Computed values

compound; space group; theory; remark; result
ZnHfMoO6; P-1; r2SCAN; -; cell volume per atom 11.4 Å3/atom
monoclinic La4SeS3At4; Cm, monoclinic; LDA; doubtful: it includes the strain energy of another functional's geometry; ΔH_mix relative to LaSAt (R-3m) and LaSeAt (R-3m) 5.029 meV/atom